At the r²SCAN level, rhombohedral CuZn7Co15ThS32 (R3m, no. 160) shows a conventional cell volume (hexagonal axes, 168 atoms) of 2712 Å³ and a volume per atom of 16.14 Å³.
According to RPBE, Ba3InS4Cl (I4/mcm) has a conventional cell volume of 1092 Å³ and a number of formula units Z of 4.
According to PET-OMat-S (machine-learned potential), cubic Mg3CuO4 (Pm-3m, no. 221) has a conventional cell volume of 76.51 Å³ and a number of atoms in the cell of 8.
According to HSEsol, monoclinic ordered Cs0.5Li0.5MgBi (C2/m, no. 12) has a conventional cell volume of 797.8 Å³ and a number of atoms in the cell of 24.
According to r²SCAN, trigonal SrLaCuN2 (P-3m1, no. 164) has a conventional cell volume of 208.6 Å³, a number of formula units Z of 2 and a volume per atom of 20.86 Å³.
At the PET-OMat-S (machine-learned potential) level, hexagonal ScAuGa (P63/mmc, no. 194) shows a conventional cell volume of 111.0 Å³, a number of formula units Z of 2 and a volume per atom of 18.50 Å³.
At the PET-OMat-S (machine-learned potential) level, hexagonal Ba2Mg2Sb2O (P63/mmc, no. 194) shows a conventional cell volume (14 atoms) of 410.2 Å³.
According to PET-MAD-S 1.6 (machine-learned potential), ZrRu2Si (Fm-3m) has a conventional cell volume (16 atoms) of 233.7 Å³.